First-principles data

* TaRuCoAl9 in R3: PBEsol cell volume (hexagonal axes, Z = 3) 531.6 Å³, volume per atom 14.77 Å³
* Hf2ZrGeO8 in I-4: MACE-MPA-0 (machine-learned potential) cell volume V 266.9 Å³, number of formula units Z 2
* MnFePtNi in P4mm: MACE-MPA-0 (machine-learned potential) (remark: not the ground state) cell volume (4 atoms) 53.97 Å³, volume per atom 13.49 Å³
* La<sub>2</sub>ScAlO<sub>6</sub> in R-3: SevenNet-0+D3(BJ) (machine-learned potential) unit cell volume (hexagonal axes) 361.1 Å³, number of formula units Z 3